Computed values

* LaCo2Ga2B (P4/mmm): DFT-r2SCAN reflectivity at 450 nm 43 %, reflectivity at 550 nm 46 %, reflectivity at 633 nm 47 %, reflectivity at 650 nm 47 %
* HgCdTeSe (#160): r2SCAN+rVV10 reflectivity at 450 nm 33 %, reflectivity at 550 nm 32 %, reflectivity at 633 nm 30 %, reflectivity at 650 nm 30 %
* ZrIrGe (#62): DFT-r2SCAN reflectivity at 450 nm 46 %, reflectivity at 550 nm 48 %, reflectivity at 633 nm 53 %, reflectivity at 650 nm 53 %
* YPd7As2 (I4/mmm): DFT-r2SCAN reflectivity at 450 nm 50 %, reflectivity at 550 nm 56 %, reflectivity at 633 nm 55 %, reflectivity at 650 nm 55 %
* La$_{2}$YIn$_{3}$ (#123): DFT-r2SCAN reflectivity at 450 nm 60 %, reflectivity at 550 nm 60 %, reflectivity at 633 nm 60 %, reflectivity at 650 nm 61 %
* UNi2Ge2 (I4/mmm): DFT-r2SCAN reflectivity at 450 nm 36 %, reflectivity at 550 nm 45 %, reflectivity at 633 nm 50 %, reflectivity at 650 nm 49 %
* CaIrPdGe2 (I-4m2): DFT-r2SCAN reflectivity at 450 nm 37 %, reflectivity at 550 nm 48 %, reflectivity at 633 nm 55 %, reflectivity at 650 nm 56 %
* ScSe$_{5}$ (#63): r2SCAN+rVV10 reflectivity at 450 nm 46 %, reflectivity at 550 nm 50 %, reflectivity at 633 nm 51 %, reflectivity at 650 nm 51 %